| Crystal | Symmetry | Case | Method | Remark | Result |
|---|---|---|---|---|---|
| Li6CoFe(CO3)2(PO4)2 | Pm | - | HSE06 | - | size of the largest magnetic moment inside any iron atomic sphere 3.42 μB; size of the largest magnetic moment inside any cobalt atomic sphere 2.60 μB |
| MgZn4O5 | I-4m2 | - | r2SCAN+rVV10 | - | bulk modulus 148 GPa |
| AcRhRuO6 | P312 | - | HSE06 | - | calculated min. direct gap 1.33 eV |
| P63/mmc LaSeF(0001) on Pnma SrCaGe(001) | - | - | r2SCAN+rVV10 | - | work of separation 1.04 J/m²; shortest nearest-neighbour distance across the interface 2.22 Å; interface dipole -0.243 eV |
| Ta3NbCo8Ga4 | Pm-3m | spins alternating (001) planes | MS-B86bl | doubtful: the cells may differ in a second way, such as a distortion that only some of them made, so their differences needn't come from the stated change | mean density of states in a window of roughly ±0.4 eV centred on EF 0.503 states/eV per atom |
| Hg2CdTe2Se | Cmc21, #36 | - | HSE06 + SOC | - | Seebeck coefficient α at 300 K without doping -362 μV K⁻¹; Seebeck coefficient α at 600 K without doping -194 μV K⁻¹; Seebeck coefficient α at 900 K without doping -144 μV K⁻¹ |
| Mg4IrCu | I422, #97 | - | PET-OMAD-S (machine-learned potential) | - | minimum optical phonon frequency ω_min at the Γ point (imaginary modes negative) 102.2 1/cm |
| KCd4AsP2 | R-3m | - | r2SCAN+rVV10 | - | first-neighbor distance r(Cd–P) 2.57 Å; first-neighbor distance r(Cd–As) 2.79 Å; first-neighbor distance r(K–P) 3.34 Å |
| amorphous Si2N2O | - | interstitial O, mean over sites | r²SCAN | the same calculation in HSE06 failed its lab check in oxides; a learned potential made the glass | (+/0) charge transition level above the VBM 0.07 eV; acceptor ionization energy (0/−) 1.04 eV; (−/2−) charge transition level above the VBM 1.09 eV; (0/2−) charge transition level above the VBM 1.06 eV |
| zinc blende GaSb | F-43m, #216 | Ga_{Sb}–Te_{Sb} pair | HSE06 | - | magnetic moment (q = -1) 0 μB |
| Ir4ZnGa2Ge3 | P21212, #18 | - | r²SCAN | - | ρ 12.86 g/cm^3; energy relative to competing phases 27 meV atom⁻¹; atomization energy per atom 5.10 eV atom⁻¹; density of states at the Fermi level 0.05 per eV per atom |
| ScNi2Al2 | P4/nmm | - | r²SCAN | - | wavelength of the dip in reflectivity 550 nm; reflectance at the dip 48 % |